DFT results

1. C16H12BrNO3 (space group #4): r²SCAN+rVV10 avg. Bader vol. (C) 10.0 Å^3, avg. Bader vol. (H) 5.9 Å^3, avg. Bader vol. (O) 17.1 Å^3, avg. Bader vol. (N) 13.4 Å^3, avg. Bader vol. (Br) 36.5 Å^3
2. strontium gallium molybdenum oxide (Sr2GaMoO6) (space group #14): r²SCAN+U avg. Bader vol. (Sr) 15.5 Å^3, avg. Bader vol. (Ga) 6.7 Å^3, avg. Bader vol. (Mo) 9.0 Å^3, avg. Bader vol. (O) 12.4 Å^3
3. vacancy-ordered double perovskite Rb2TeBr6 (space group #225): r²SCAN+rVV10 avg. Bader vol. (Rb) 29.9 Å^3, avg. Bader vol. (Te) 19.1 Å^3, avg. Bader vol. (Br) 37.9 Å^3
4. V-Al compound VAl28 (space group #217): r²SCAN avg. Bader vol. (V) 14.2 Å^3, avg. Bader vol. (Al) 16.3 Å^3